Computed values

Task: estimate the r²SCAN result for InAuScLi (F-43m).
Answer: atomic volume 18.0 Å3/atom

Q: What does r²SCAN, at 300 K with vibrations give for Co₄TiSc₃ (Im-3m)?
A: The equilibrium volume at 300 K (r2SCAN + phonons) is 15.06 Å3/atom.

Q: What does PBEsol+SOC give for YPt2Sn (P63/mmc)?
A: The Drude plasma frequency in the a direction is 5.0 eV and the plasma frequency ωp along c is 2.9 eV.

Task: estimate the r²SCAN+rVV10 result for TlSrRb₂Sb₂ (Pmc2₁).
Answer: average Bader volume of Rb 30.3 Å^3, average Bader volume of Sr 22.5 Å^3, average Bader volume of Tl 32.8 Å^3 and average Bader volume of Sb 52.3 Å^3